Formula  Symmetry  Theory  Result
SrYCd4  I-4m2  r2SCAN+SOC  cell volume V 338.6 Å³; number of atoms in the cell 12
VMoIrCu  Pmmm  PET-OMat-S (machine-learned potential)  unit-cell volume 55.02 Å³; number of formula units Z 1
Mo  -  LAK  unit cell volume (2 atoms) 32.63 Å³
Ca6Pd2Ag  Immm  r2SCAN  conventional cell volume 1050 Å³; number of formula units Z 4
NbTe2  P63/mmc  r2SCAN+rVV10  unit cell volume 167.1 Å³; number of formula units Z 2
BaAg2Se2  I4/mmm  r2SCAN+rVV10  cell volume V (10 atoms) 245.2 Å³
Ti2Ta2Cr  P-1  r2SCAN  unit-cell volume (Z = 1) 81.23 Å³
Mg3ZnO4  Pm-3m  r2SCAN  unit cell volume (8 atoms) 75.28 Å³; volume per atom 9.410 Å³
WC-type TaC  -  r2SCAN  volume of the unit cell (Z = 1) 22.99 Å³; volume per atom 11.50 Å³
LiNiO2  Fddd  PBEsol  cell volume V (Z = 16) 529.2 Å³
Ca3Ag2Zn  P4/mmm  PBEsol  unit-cell volume (6 atoms) 144.0 Å³
Bi3O4F  I23  r2SCAN  volume of the conventional unit cell 1080 Å³; number of formula units Z 8
NbWS5  P21/m  GFN1-xTB (tight binding)  cell volume 230.6 Å³; number of formula units Z 2
Cu3Ge  I4/mmm  PET-OMat-S (machine-learned potential)  cell volume (Z = 2) 102.4 Å³; volume per atom 12.79 Å³
Sc3Mn2Cu4Si6  Immm  PBE  unit-cell volume (30 atoms) 444.9 Å³; volume per atom 14.83 Å³
CuPt3  P4/mmm  HSE06  unit cell volume 57.45 Å³; number of atoms in the cell 4
Al6P2AsSb3  P3m1  r2SCAN  unit cell volume 302.5 Å³; number of formula units Z 1
Sn3GeSi2  I-4m2  PET-OMat-S (machine-learned potential)  volume of the unit cell 343.9 Å³; number of atoms in the cell 12; volume per atom 28.66 Å³
pyrochlore Nd2Zr2O7  -  r2SCAN+D4  cell volume V (Z = 8) 1221 Å³; volume per atom 13.88 Å³
Sc6RuP2  P-62m  HSE06  cell volume 173.7 Å³; number of atoms in the cell 9
NiIn2Sb3  Cmc21  r2SCAN+rVV10  volume of the conventional unit cell (Z = 24) 4216 Å³
Ta2Ni3Be  P63/mmc  r2SCAN  unit-cell volume 147.0 Å³; number of formula units Z 2
Cr5F12  C2/m  r2SCAN+U  unit cell volume 501.2 Å³; number of atoms in the cell 34
InAlO3  P21/m  HSE06  volume of the unit cell 124.4 Å³; number of formula units Z 2; volume per atom 12.44 Å³
hcp Cr  -  r2SCAN+rVV10  cell volume 23.02 Å³; number of atoms in the cell 2
Ba2LaRuO6  P1  r2SCAN  unit cell volume 317.0 Å³; number of formula units Z 2
Na2CaTl  P4mm  r2SCAN+rVV10  volume of the unit cell (Z = 2) 261.6 Å³
monoclinic TlGaSe2  C2/c  HSE06  unit-cell volume (64 atoms) 1882 Å³
Fe2SeTe  P-6m2  PET-OMat-S (machine-learned potential)  cell volume 72.25 Å³; number of formula units Z 1
Cd3HgZn2Te6  Cm  LDA  unit cell volume (24 atoms) 753.4 Å³
K2AuAgTe2  C2/m  LDA  cell volume 392.6 Å³; number of formula units Z 2
B2Te5  I4/m  AM05  unit cell volume (14 atoms) 367.5 Å³; volume per atom 26.25 Å³